We ran PBEsol on tetragonal VSnO4 (space group I4_1md) (spins parallel) and found that its net magnetization is 0.17 Bohr magnetons per atom.
We ran HSE06+D3 on Lu2CI2 (space group R-3m) and found that its net magnetization is 0.00 Bohr magnetons per atom.
When monoclinic Li2Ni3F8 (space group C2/m) is calculated with r²SCAN+U, the net magnetization is 0.46 Bohr magnetons per atom.
When monoclinic Hf4Co2Ga5 (space group P2/m) is calculated with r²SCAN, the net magnetization is 0.00 Bohr magnetons per atom.
When orthorhombic La3CoSb (space group Pnma) is calculated with r²SCAN+rVV10, the net magnetization is 0.00 Bohr magnetons per atom.
We ran r²SCAN+rVV10 on CrH2C4PO4 (space group Cmce) and found that its net magnetization is 0.00 Bohr magnetons per atom.
When trigonal Rh2WO6 (space group P321) is calculated with r²SCANh, the net magnetization is 0.00 Bohr magnetons per atom.
When V3TeI4Br3 (space group P1) is calculated with r²SCAN+U+rVV10, the net magnetization is 0.55 Bohr magnetons per atom.
When orthorhombic SrMnSi2 (space group Cmcm) is calculated with r²SCAN, the net magnetization is 0.00 Bohr magnetons per atom.
When rhombohedral Pb7Ti4Sn3O21 (space group R3) is calculated with r²SCAN, the net magnetization is 0.00 Bohr magnetons per atom.
When triclinic Co2Ni3Pt5Cu6 (space group P1) (P1 order with 41% unlike pairs) is calculated with HSE06, the net magnetization is 0.51 Bohr magnetons per atom.
When orthorhombic Hg4SeS3 (space group Pmn2_1) is calculated with r²SCAN, the net magnetization is 0.00 Bohr magnetons per atom.